{"formula": "GeSb2Te4 (0001) covered by TiAl (101)", "xc": "r2SCAN+rVV10", "remark": "this method failed a lab check: work of separation", "work of separation [J/m²]": 1.09}